Calculated properties

hexagonal perovskite Ba5Ta4O15
functional: G0W0 from r2SCAN
hole complexity factor (G0W0): 1.3
assured p-type complexity factor calculated with G0W0: 1.3
assured G0W0 hole DOS effective mass: 3.76 mₑ